DFT results

Within DFT-r2SCAN, monoclinic BaBi2O4 in C2/m, monoclinic is found to have a total magnetization of 0.00 μB per formula unit.
tetragonal AuCl6FeRb2 in I4/mmm, tetragonal was studied in r2SCAN+U+rVV10, where its total magnetization equals 0.00 μB per formula unit.
CaSb6O4(PO4)4 in P-1 was studied in DFT-r2SCAN, where its total magnetization equals 0.00 μB per formula unit.
tetragonal Al3Os2 in I4/mmm, tetragonal was studied in DFT-r2SCAN, where its total magnetization equals 0.00 μB per formula unit.
Within DFT-r2SCAN, CaTiNb2N5 in Cmcm is found to have a total magnetization of 0.00 μB per formula unit.
Within r2SCAN-L, pyrochlore Lu2O7V2 is found to have a total magnetization of 2.00 μB per formula unit.
rhombohedral Li8Nb7O24Ta in R3, rhombohedral was studied in DFT-r2SCAN, where its total magnetization equals 0.00 μB per formula unit.
monoclinic F2K in C2/m, monoclinic was studied in r2SCAN+rVV10, where its total magnetization equals 0.00 μB per formula unit.
chalcopyrite copper indium ditelluride was studied in r2SCAN+rVV10, where its total magnetization equals 0.00 μB per formula unit.
triclinic Ir7N16Ni in P1, triclinic was studied in DFT-r2SCAN, where its total magnetization equals 0.00 μB per formula unit.
Within DFT-r2SCAN, NiCuAl2Si2 in P-4m2 is found to have a total magnetization of 0.00 μB per formula unit.
Within DFT-r2SCAN, tetragonal NiPd3S4 in P4_2/m, tetragonal is found to have a total magnetization of 0.00 μB per formula unit.